Computed values

* Hf2RuRh (Fm-3m, #225), on the lattice of Ti2RuRh: DFT-r2SCAN mean NN distance 2.666 Å, ⟨d_NN⟩ (Hf site, 8-fold coordination) 2.666 Å
* BaPd2Ga (Pmmn, #59), (100) surface, 8.7 Å film: DFT-r2SCAN mean NN distance 2.691 Å, slab thickness between the outermost nuclei 7.025 Å, shortest interatomic distance 2.498 Å
* Pt2S3Se (Cm, #8), ultrathin sheet, 2 layers: HSE06+D3 mean NN distance 2.387 Å, thickness d from the bottommost to the topmost atom 7.897 Å, average layer spacing d_avg 5.295 Å
* ScHf2Ru9 (R-3m, #166), on the lattice of ScHf2Fe9: DFT-r2SCAN mean NN distance 2.512 Å, mean radius of the first coordination shell around the ruthenium site 2.469 Å
* HfIrAuIn (F-43m), on the lattice of HfIrCuIn: DFT-r2SCAN mean NN distance 2.788 Å, ⟨d_NN⟩ (Au site, 8-fold coordination) 2.788 Å
* Ag2CdGeSe2Te2 (Fmm2, #42), (110) surface, 6.1 Å film: DFT-PBEsol mean NN distance 2.486 Å, slab thickness between the outermost nuclei 6.190 Å, shortest interatomic distance 2.300 Å
* Ti2MnFeIr2Al2 (P-4m2, #115), on the lattice of Hf2MnFeIr2Al2: DFT-PBEsol mean NN distance 2.651 Å, ⟨d_NN⟩ (Ti site, 8-fold coordination) 2.655 Å
* La2Ag2SiZn (P3m1, #156), on the lattice of La2Ag2SiSn: DFT-r2SCAN (remark: doubtful: two programs disagree under PBEsol) mean NN distance 2.887 Å
* Sn2Cd2SSe3 (R3m, #160), on the lattice of Sn2Ge2SSe3: DFT-r2SCAN mean NN distance 2.781 Å, ⟨d_NN⟩ (Cd site, 6-fold coordination) 2.879 Å
* BaCaSe2 (R-3m, #166), on the lattice of BaCaTe2: DFT-r2SCAN mean NN distance 3.316 Å, ⟨d_NN⟩ (Se site, 6-fold coordination) 3.366 Å
* MnW3Co8 (P-4m2, #115), on the lattice of NbW3Co8: DFT-r2SCAN mean NN distance 2.480 Å, ⟨d_NN⟩ (Mn site, 16-fold coordination) 2.808 Å
* Al3B5N5P3 (Cm, #8), ultrathin sheet, 1 layer: r2SCAN+D3(BJ) mean NN distance 1.665 Å, thickness d from the bottommost to the topmost atom 8.392 Å, cell parameter a 3.020 Å, cell length b 5.065 Å
* Al8P3Sb5 (P3m1), on the lattice of Ga8P3Sb5: DFT-r2SCAN mean NN distance 2.498 Å, ⟨d_NN⟩ (Al site, 4-fold coordination) 2.553 Å
* TiTa6W5 (Immm), (001) surface, 13.6 Å film: DFT-r2SCAN mean NN distance 2.738 Å, slab thickness between the outermost nuclei 11.38 Å, shortest interatomic distance 2.682 Å
* ScTiPt2 (P4/mmm, #123), on the lattice of ScTiNi2: DFT-r2SCAN mean NN distance 2.641 Å, ⟨d_NN⟩ (Pt site, 13-fold coordination) 2.805 Å
* VNiC (P-62m, #189), on the lattice of TiNiC: DFT-r2SCAN mean NN distance 2.169 Å, ⟨d_NN⟩ (V site, 11-fold coordination) 2.426 Å
* Sc2Co2Si (C2/c, #15), (010) surface, 10.0 Å film: DFT-r2SCAN mean NN distance 2.391 Å, slab thickness between the outermost nuclei 8.798 Å, shortest interatomic distance 2.250 Å
* CdSc2Se4 (P-42m, #111), on the lattice of CdGa2Se4: DFT-r2SCAN mean NN distance 2.537 Å, ⟨d_NN⟩ (Sc site, 4-fold coordination) 2.528 Å
* Ni6AlSe2 (I4mm, #107), on the lattice of Ni6AlTe2: DFT-r2SCAN mean NN distance 2.426 Å
* Zr2InN (P63/mmc, #194), +4.5% shear strain between [0001] and [1-100]: DFT-r2SCAN mean NN distance 2.454 Å, shortest N nearest-neighbour distance 2.249 Å, longest N–X distance (X = first-shell neighbor) 2.298 Å
* PbBi2Te2Se2 (P2/m), +3% uniaxial strain along [100], other dimensions held: r2SCAN+rVV10 mean NN distance 3.025 Å, shortest Se nearest-neighbour distance 2.886 Å, longest Se–X distance (X = first-shell neighbor) 3.280 Å
* In5AlP4Sb2 (P3m1, #156), on the lattice of In5AlAs4Sb2: DFT-r2SCAN mean NN distance 2.620 Å, ⟨d_NN⟩ (P site, 4-fold coordination) 2.624 Å
* Ca3Ag2Ge4 (C2/m, #12), (010) surface, 8.7 Å film: DFT-PBEsol mean NN distance 2.678 Å, slab thickness between the outermost nuclei 6.692 Å, shortest interatomic distance 2.479 Å
* TiZr2C2 (Immm, #71), +3% biaxial strain in the (001) plane, other dimensions held: DFT-r2SCAN mean NN distance 2.257 Å, shortest Ti nearest-neighbour distance 2.255 Å, longest Ti–X distance (X = first-shell neighbor) 2.255 Å
* RhCu8 (I4/mmm), (110) surface, 16.1 Å film: DFT-r2SCAN mean NN distance 2.503 Å, slab thickness between the outermost nuclei 14.34 Å, shortest interatomic distance 2.478 Å
* AgSrCO3F (P-6m2), on the lattice of KSrCO3F: DFT-r2SCAN mean NN distance 1.834 Å, ⟨d_NN⟩ (Ag site, 9-fold coordination) 2.962 Å
* Ti3InSi2 (P4/mmm), on the lattice of Ti3InAl2: DFT-r2SCAN mean NN distance 2.777 Å, ⟨d_NN⟩ (Si site, 12-fold coordination) 2.809 Å
* tetragonal platinum(II) sulfide, -1.5% uniaxial strain along [100], other dimensions held: DFT-HSE06 mean NN distance 2.305 Å, shortest Pt nearest-neighbour distance 2.303 Å, longest Pt–X distance (X = first-shell neighbor) 2.311 Å
* CdMnO3 (I4/mcm, #140), on the lattice of CdTiO3: DFT-r2SCAN mean NN distance 2.031 Å, ⟨d_NN⟩ (Mn site, 6-fold coordination) 1.953 Å
* cubic Rb3Bi, (110) surface, 12.6 Å film: DFT-HSE06 mean NN distance 3.787 Å, slab thickness between the outermost nuclei 10.67 Å, shortest interatomic distance 3.726 Å
* InGa2N2As (P3m1, #156), (11-20) surface, 7.1 Å film: DFT-r2SCAN mean NN distance 2.010 Å, slab thickness between the outermost nuclei 6.745 Å, shortest interatomic distance 1.848 Å
* Cs2K2OBr2 (I4/mmm, #139), on the lattice of Cs2K2OI2: DFT-HSE06 mean NN distance 2.995 Å, ⟨d_NN⟩ (Br site, 9-fold coordination) 3.839 Å